First-principles data

compound & symmetry & theory & convex hull distance ΔE_hull [meV/atom] & cohesive energy [eV atom⁻¹] & electronic density of states at the Fermi level N(E_F) [per eV per atom] & bare linear specific-heat coefficient γ_b [mJ/(mol K²)] & density ρ [g cm⁻³] & formation energy with SOC [eV atom⁻¹] \\
\hline
Ta2RhSi2 (tantalum rhodium silicide) & No. 12 & r2SCAN & 88 & 6.82 & 0.31 & 3.65 & 11.6 & -0.677 \\